DFT results

We ran r²SCAN on LaMgMnSi₂ (I4̄m2) and found that its compression modulus is 78 GPa. We ran r²SCAN on FeOTe (Cmmm) and found that its theoretical energy gap is 0.0 eV. When 9R polytype of barium iridate (R3̄m) is calculated with r²SCAN, the bare plasma frequency ωpl is 0.94 eV, the vF,rms is 1.01 ×10⁵ m/s, the resistivity–mean free path product (ρλ) is 64.8 ×10⁻¹⁶ Ω m², the ωp,min is 0.40 eV, the ħω_p (max) is 1.12 eV and the product of resistivity and electron mean free path along the most favourable axis is 45.9 ×10⁻¹⁶ Ω m². We ran r²SCAN with spin–orbit coupling on electrons in MgZnO2 (I-42d) and found that its maximum power factor divided by relaxation time at room temperature is 2.3 ×10¹⁰ W/(m K² s), its maximum power factor divided by relaxation time at 600 K is 6.3 ×10¹⁰ W/(m K² s) and its maximum power factor divided by relaxation time at 900 K is 11 ×10¹⁰ W/(m K² s). When the ZrIr₃(100) (Pm3̄m)/Al₂O₃(100) (C2/m) interface is calculated with r²SCAN+rVV10, the shortest distance across the interface is 2.27 Å and the potential step due to the interface dipole is 1.56 eV. We ran r²SCAN on Mn3FeNi6 (C2/m) and found that its site magnetic moment (max.) is 3.53 μ_B, its magnetic polarization J is 0.95 T, its absolute value of the spin polarization at EF is 33 % and its lowest energy among non-FM spin configurations, referenced to FM is -43 meV per magnetic atom. When CaZn3O4 (Cm) is calculated with r²SCAN, the E above hull is 100 meV atom⁻¹, the cohesive energy (E_coh) is 4.16 eV/atom and the D_calc is 4.78 g/cm^3. We ran r²SCAN on La₂Cu₂Ge₃ (Cmcm) and found that its product of resistivity and electron mean free path along the least favourable axis is 122 ×10⁻¹⁶ Ω m². When aluminum monoxycarbide (R3̄m) is calculated with M06, the theoretical energy gap is 2.7 eV. When ordered MgSnP₁.₅As₀.₅ (C2) (+2.25% (001) biaxial strain) is calculated with r²SCAN, the minimum optical phonon frequency ω_min at the Γ point (imaginary modes negative) is 84.41 1/cm. When the (010) surface of Ca2GeS4 (Pnma) (ending in half a plane of Ca over S, from the bulk band edges) is calculated with HSE, the surface ionization energy is 5.9 eV. We ran r²SCAN+rVV10 on ordered MoS₀.₇₅Se₀.₂₅Te (P3m1) and found that its GH is 33.03 GPa, its modulus of elasticity (Hill average) is 79.55 GPa, its elastic tensor component C11 is 154.0 GPa, its elastic tensor component C12 is 5.88 GPa, its elastic tensor component C13 is 19.90 GPa and its elastic tensor component C33 is 49.50 GPa. When K2Ag2TeO6 (C2/m) is calculated with HSE, the theoretical energy gap is 2.0 eV. We ran r²SCAN+rVV10 with HSE06 band edges on MgI2 on Sb2Te3 and found that its CBM of the top layer relative to the bottom layer is 1.93 eV. When U₂Ni₃Al (P6₃/mmc) is calculated with DFT-LDA, the theoretical energy gap is 0.0 eV. We ran r²SCAN+U on LiTl₂MnF₆ (I4/mmm) and found that its theoretical minimum direct band gap is 1.86 eV and its theoretical E_gap with SO coupling is 1.80 eV.